| Crystal | Symmetry | System | Theory | Remark | Calculated bandgap [eV] | observed |
|---|---|---|---|---|---|---|
| Fe5Sb(PO4)6 | No. 1 | - | HSE | - | 2.33 | - |
| Hf3CN2 | Immm | - | HSE | - | 0.00 | - |
| CsLiSeO4 | No. 216 | - | HSE | - | 6.14 | - |
| yttrium scandate (YScO3) | No. 74 | - | r2SCAN+D3(BJ)-ATM | - | 4.23 | YScO3 (phase not stated): band gap = 5.8 eV (film, co-sputtered on Ge) |
| Sr3Ta2O8 | No. 15 | - | HSE | - | 5.62 | - |
| Ag2HgSnTeSe3 | Cm | - | HSE | - | 0.28 | - |
| BeGa2Te4 | No. 82 | (001) in-plane biaxial strain of +2% | RS-DDH | - | 1.55 | - |
| CaCu2Si | No. 166 | - | HSE | - | 0.00 | - |
| Nb6WPt | No. 139 | - | DFT-LDA | - | 0.00 | - |
| Cs2Zr(BO3)2 | R-3m | - | r2SCAN+rVV10 | - | 3.99 | - |
| Mg2CdZn2S5 | No. 119 | - | GW (G₀W₀@r2SCAN) | - | 3.90 | - |
| NaCa2AcS4 | P2/m | - | HSE | - | 2.72 | - |
| Ra2SrTeO6 | No. 225 | - | r²SCAN | - | 3.98 | - |
| C3H9ClOPdS | P21/c | - | HSE | - | 4.15 | - |
| Ba2RuH6 | No. 225 | - | r²SCAN | - | 2.16 | - |
| Ho4O4(BO3)Cl | No. 14 | - | HSE | 4f levels left out | 6.47 | - |
| ZrIrCoAl | F-43m | - | vdW-DF-cx | - | 0.00 | - |
| YPdAu4 | No. 160 | - | r²SCAN | - | 0.00 | - |
| Hf3VSe7Te | No. 156 | - | PBEsol+DMFT | - | 0.00 | - |
| DyPaMoO6 | No. 102 | - | HSE | 4f levels left out | 1.78 | - |
| TbCuAl | No. 189 | - | r²SCAN | 4f levels left out | 0.00 | - |
| Na2SrEuF8 | No. 119 | - | r²SCAN | - | 0.06 | - |
| V5Ru | No. 65 | - | r2SCAN+SOC | - | 0.00 | - |
| MnFe3Ni12 | No. 123 | -0.5% strain applied along the [110] axis | GGA-PBEsol | - | 0.00 | - |